Simulation summary

Within HSE, ordered In0.25Ga0.75Sb0.75As0.25 [Pmm2] is found to have a cell volume (8 atoms) of 230.0 Å³.
S2Si [P3221] was studied in r2SCAN+D3(BJ)-ATM, where its cell volume (9 atoms) equals 191.0 Å³.
ZnSe [P63/mmc] was studied in HSE, where its cell volume equals 76.30 Å³, its number of atoms in the cell equals 4 and its volume per atom equals 19.08 Å³.
Within GGA-PBE, GaLaZn [P63mc] is found to have a cell volume (Z = 2) of 140.6 Å³.